## Ir/Ni1/Co2/Cu1/Au1 multilayer under −1% strain
spin-polarised PBEsol results
electron work function: 4.96 eV